Calculated properties

Crystal  Functional  Work of separation [J m⁻²]  Minimum distance across the interface d_min [Å]  Interfacial dipole energy [eV]
LaVO4 (010) (P2_1/c) on a Ge (110) (Fd-3m) substrate  r²SCAN+rVV10  0.812  1.98  -1.26
Si2CN4 (100) (Aea2) on a PbSe (110) (Fm-3m) substrate  r²SCAN+rVV10  0.59  2.29  1.14